Computed values

r2SCAN+rVV10 predicts that alpha′-P4Se3 (space group Pnma, orthorhombic) has a magnetic moment per atom of 0.00 Bohr magnetons per atom.